Computed values

According to DFT-r2SCAN, Mn2CaC2 in No. 70 has a convex hull distance ΔE_hull of 71 meV/atom, a cohesion energy of 4.86 eV per atom, a total density of states (TDOS) at E_F of 0.48 per eV per atom, a band-structure Sommerfeld coefficient γ_band of 5.60 mJ/(mol K²) and a D_calc of 4.76 g/cc. According to DFT-r2SCAN, Rh6WNb in No. 187 has a convex hull distance ΔE_hull of 0.0 meV/atom, a cohesion energy of 6.31 eV per atom, a total density of states (TDOS) at E_F of 0.61 per eV per atom, a band-structure Sommerfeld coefficient γ_band of 11.52 mJ/(mol K²), a D_calc of 13.04 g/cc and an E_form (SOC) of -0.426 eV per atom. According to PBEsol+DMFT, AlMoN2 in No. 141 has a γ of 4.028 mJ/(mol K²). According to PBEsol+DMFT, CoCaB in No. 129 has a γ of 1.362 mJ/(mol K²). At the r2SCAN+U level, Co2SrO4 in No. 11 shows a constant-volume heat capacity (Cv, 50 K) of 10.5 J/(mol K), a constant-volume heat capacity (Cv, 100 K) of 38.5 J/(mol K), a constant-volume heat capacity (Cv, 200 K) of 93.1 J/(mol K), a constant-volume heat capacity (Cv, 298 K) of 126.0 J/(mol K), a constant-volume heat capacity (Cv, 600 K) of 159.6 J/(mol K) and a constant-volume heat capacity (Cv, 1000 K) of 168.7 J/(mol K). According to r2SCAN+rVV10, BiAuRb2 in No. 63 has a constant-volume heat capacity (Cv, 50 K) of 73.6 J/(mol K), a constant-volume heat capacity (Cv, 100 K) of 91.2 J/(mol K), a constant-volume heat capacity (Cv, 200 K) of 97.6 J/(mol K), a constant-volume heat capacity (Cv, 298 K) of 98.8 J/(mol K), a constant-volume heat capacity (Cv, 600 K) of 99.6 J/(mol K) and a constant-volume heat capacity (Cv, 1000 K) of 99.6 J/(mol K). At the PBEsol+DMFT level, ZnLaNi2As2 in P-3m1 shows a γ of 9.162 mJ/(mol K²). According to DFT-r2SCAN, ZrNp2Li3S6 in No. 12 has a convex hull distance ΔE_hull of 49 meV/atom, a cohesion energy of 4.90 eV per atom, a total density of states (TDOS) at E_F of 0.27 per eV per atom, a band-structure Sommerfeld coefficient γ_band of 7.8 mJ/(mol K²), a D_calc of 5.30 g/cc and an E_form (SOC) of -1.799 eV per atom.